Crystal	Space group	Theory	Result
LaIr2Si2	P4/nmm	DFT (r2SCAN)	ħω_p,a 4.6 eV; Drude plasma energy ħω_p in the c direction 2.2 eV
Hf<sub>4</sub>BN<sub>3</sub>	Pm-3m	PBEsol + spin-orbit coupling	plasma frequency ω<sub>p</sub> 5.6 eV; RMS Fermi speed 0.72 ×10⁶ m/s; density of states at the Fermi level for both spins 0.27 per eV per atom; dimensionless electron–phonon coupling (EPC) strength λ 0.52; λ<sub>tr</sub> 0.63; phonon energy at which the cumulative transport electron-phonon coupling reaches half its total 21 meV